Computed values

compound  space group  method  result
spinel ZnIn2O4  Fd-3m  r²SCAN  unit cell volume 712.3 Å³; number of formula units Z 8
MgAl2HfN4  P2/m  PET-OMAD-S (machine-learned potential)  cell volume (8 atoms) 77.09 Å³
chalcopyrite MgGeP₂  -  PET-OMAD-S (machine-learned potential)  volume of the conventional unit cell (Z = 4) 351.1 Å³
ZnRe2O8  P-3m1  r²SCAN  cell volume V 179.2 Å³; number of formula units Z 1
hexagonal RuCu  #187  r²SCAN  volume of the conventional unit cell (Z = 1) 25.60 Å³
tetragonal ZrTaFe₂Ir₂Ga₂  #115  GGA-PBEsol  volume of the conventional unit cell (Z = 1) 114.5 Å³; volume per atom 14.31 Å³
rhombohedral LuGaAl₂S₆  #146  GGA-PBE  cell volume (hexagonal axes) 586.1 Å³; number of atoms in the cell 30
tetragonal TaNbCo₄Mo₂  #115  GGA-PBEsol  cell volume 104.7 Å³; number of formula units Z 1
monoclinic Ba₃Sr₃Sn₂PbGe₃  #5  PET-OMAD-S (machine-learned potential)  unit cell volume (Z = 2) 801.6 Å³; volume per atom 33.40 Å³
orthorhombic CsLiMnO₃  #63  r2SCAN+U  volume of the unit cell 339.6 Å³; number of atoms in the cell 24
rock-salt MgSe  Fm-3m  HSE  unit cell volume 163.4 Å³; number of atoms in the cell 8; volume per atom 20.42 Å³
tetragonal Gd₂AgAu₂  #107  r²SCAN  conventional cell volume 224.1 Å³; number of atoms in the cell 10
HfTiNi4Al2  P4/mmm  r²SCAN  cell volume V 105.2 Å³; number of atoms in the cell 8
rhombohedral Ta₂Co₃Ir  #166  PET-OMat-S (machine-learned potential)  unit cell volume (hexagonal axes, Z = 3) 243.3 Å³
cubic NiPt₃Al₈  #221  r2SCAN+rVV10  cell volume V (12 atoms) 198.0 Å³; volume per atom 16.50 Å³
MgSc2Pd3  P4/mmm  r²SCAN  unit cell volume 103.3 Å³; number of atoms in the cell 6
tetragonal Al₂Si  #129  vdW-DF3-opt1  cell volume 100.3 Å³; number of formula units Z 2
tetragonal SrZnAsF  #129  SevenNet-l3i5 (machine-learned potential)  cell volume 157.8 Å³; number of atoms in the cell 8; volume per atom 19.72 Å³
Ag2TiO3  Imm2  r2SCAN+rVV10  unit cell volume (Z = 2) 146.5 Å³
kyanite (Al₂SiO₅)  -  HSE  unit cell volume 293.4 Å³; number of formula units Z 4
cubic MgW₅Se₈  #216  r²SCAN  cell volume V (56 atoms) 1208 Å³
CuPt-ordered InAs₀.₅Sb₀.₅  -  PET-OMat-S (machine-learned potential)  volume of the unit cell (hexagonal axes) 397.0 Å³; number of atoms in the cell 12
tetragonal SrVNiAs₂  #119  PBEsol+U  unit cell volume (10 atoms) 189.8 Å³
RbIn4  I4/mmm  PET-MAD-S 1.6 (machine-learned potential)  unit-cell volume 309.1 Å³; number of formula units Z 2